{"formula": "Cu2InAlTe4", "sg": "I-42m", "case": "Cu vacancy", "xc": "DFT-HSE06", "(0/1-) thermodynamic transition level above the valence band edge [eV]": 0.05, "(0/1-) thermodynamic transition level below the conduction band edge [eV]": 1.15}
{"formula": "monoclinic Ga2InSb3", "sg": "Cc, No. 9", "case": "Sb antisite on the In site (SbIn)", "xc": "DFT-HSE06", "remark": "further charges may be stable", "(2+/1+) thermodynamic transition level above the valence band edge [eV]": 0.38, "(2+/1+) thermodynamic transition level below the conduction band edge [eV]": 0.26}